Calculated properties

Q: What does AM05 give for In3Al2Sb5 in I-4m2, tetragonal?
A: The cell volume is 659.6 Å³ and the number of formula units Z is 2.

Q: What does HSE12s give for CoCu2Sn2 in P-6m2, hexagonal?
A: The cell volume V (Z = 1) is 80.89 Å³ and the volume per atom is 16.18 Å³.

Task: estimate the DFT-r2SCAN result for Ca2MnNi3Ge4 in P-4m2.
Answer: unit-cell volume 166.6 Å³, number of formula units Z 1 and volume per atom 16.66 Å³

Q: What does DFT-r2SCAN give for LiIn in Pm-3m?
A: The unit-cell volume (Z = 1) is 38.14 Å³ and the volume per atom is 19.07 Å³.